| Formula | Space group | System | Method | R at 589 nm [%] | Refractive index at 589 nm | Im(ñ) at 589 nm | Refractive index at 193 nm | Im(ñ) at 193 nm |
|---|---|---|---|---|---|---|---|---|
| Sc2MnTeO8 | No. 65 | spin polarisation off | LDA | 29.13 | 2.840 | 1.133 | 1.863 | 1.564 |